DFT results

With r2SCAN+rVV10, we obtain for glassy 40.4Bi₂O₃–35.1Ga₂O₃–24.6TeO₂ (mol%) (remark: a learned potential made the glass) a vibrational entropy at 300 K of 3.02 k_B per atom and a zero-point energy of 59.3 meV/atom.
With PBEsol+DMFT, we obtain for Ta₅VPd₂ [P4̄m2] an electronic heat capacity coefficient γ of 25.400 mJ/(mol K²).
Calculations on Y₂Ir₂In₃ [C2/m] with r²SCAN yield an energy above hull of 17 meV/atom, a cohesive energy of 4.95 eV/atom, a states at Fermi level of 0.46 per eV per atom, an unenhanced Sommerfeld coefficient of 7.49 mJ/(mol K²), a density of 9.91 g/cm³ and a formation energy with spin-orbit coupling of -0.704 eV/atom.
Calculations on YRhP [P6̄2m] with PBEsol+DMFT yield an electronic heat capacity coefficient γ of 5.637 mJ/(mol K²).
With r2SCAN+rVV10, we obtain for BaCaMgBi2 [Cmc21] an isochoric heat capacity (50 K) of 63.0 J/(mol K), an isochoric heat capacity (100 K) of 97.5 J/(mol K), an isochoric heat capacity (200 K) of 116.0 J/(mol K), an isochoric heat capacity (298 K) of 120.5 J/(mol K), an isochoric heat capacity (600 K) of 123.5 J/(mol K) and an isochoric heat capacity (1000 K) of 124.5 J/(mol K).
Calculations on MoMnCo₆ [Pmm2] with r²SCAN yield an energy above hull of 185 meV/atom, a cohesive energy of 4.52 eV/atom, a states at Fermi level of 0.83 per eV per atom, an unenhanced Sommerfeld coefficient of 15.60 mJ/(mol K²) and a density of 9.07 g/cm³.
Calculations on Mg₈Pt₂Cu [Immm] with r²SCAN yield an energy above hull of 57 meV/atom, a cohesive energy of 3.05 eV/atom, a states at Fermi level of 0.34 per eV per atom, an unenhanced Sommerfeld coefficient of 8.7 mJ/(mol K²), a density of 5.36 g/cm³ and a formation energy with spin-orbit coupling of -0.407 eV/atom.
With r²SCAN, we obtain for Ti₃Fe₄Ge₂Si₂ [Immm] an energy above hull of 67 meV/atom, a cohesive energy of 4.98 eV/atom, a states at Fermi level of 0.35 per eV per atom, an unenhanced Sommerfeld coefficient of 9.0 mJ/(mol K²) and a density of 6.24 g/cm³.
Calculations on Y4Ir7Sn6 [Im-3m] with r²SCAN yield an energy above hull of 0.0 meV/atom, a cohesive energy of 5.82 eV/atom, a states at Fermi level of 0.33 per eV per atom, an unenhanced Sommerfeld coefficient of 13.3 mJ/(mol K²), a density of 12.05 g/cm³ and a formation energy with spin-orbit coupling of -0.748 eV/atom.
With r²SCAN, we obtain for Ca₁₁Fe₂N₁₀ [Cm] an isochoric heat capacity (50 K) of 69 J/(mol K), an isochoric heat capacity (100 K) of 214 J/(mol K), an isochoric heat capacity (200 K) of 391 J/(mol K), an isochoric heat capacity (298 K) of 467 J/(mol K), an isochoric heat capacity (600 K) of 540 J/(mol K) and an isochoric heat capacity (1000 K) of 561 J/(mol K).
Calculations on Ru₆CoAg [Pm3̄] with PBEsol+DMFT yield an electronic heat capacity coefficient γ of 49.560 mJ/(mol K²).
Calculations on Zr₄AlSnN₂ [P6̄m2] with r²SCAN yield an energy above hull of 91 meV/atom, a cohesive energy of 6.11 eV/atom, a states at Fermi level of 0.38 per eV per atom, an unenhanced Sommerfeld coefficient of 7.12 mJ/(mol K²), a density of 6.65 g/cm³ and a formation energy with spin-orbit coupling of -1.208 eV/atom.